| Formula | Space group | Method | Result |
|---|---|---|---|
| H₆Si₂C₂O₃ | P321 | HSE06+D3 | total spin moment 0.00 μB/formula unit |
| magnesium telluride | P4/nmm | optB86b-vdW | total magnetic moment 0.00 μB per formula unit |
| Co₃Al₂Si | P-3m1 | DFT-LDA | magnetic moment 0.74 μB per formula unit |
| MnAl₅(PO₄)₆ | F222 | r²SCAN | net magnetic moment 0.00 μB per formula unit |